DFT results

LaNi2O4 (C2/c) / HSE / sizes of the largest moments within atomic spheres (Ni): 1.67 μB / sizes of the largest moments within atomic spheres (O): 0.10 μB
cubic NbNiBa2O6 (Fm-3m, #225) / HSE / sizes of the largest moments within atomic spheres (Ni): 1.35 μB
tetragonal Pd2BaF11 (I4/mcm, #140) / HSE / sizes of the largest moments within atomic spheres (Pd): 0.21 μB / sizes of the largest moments within atomic spheres (F): 0.10 μB
YMn2AlO2(BO3)2 (Pc) / HSE / sizes of the largest moments within atomic spheres (Mn): 4.30 μB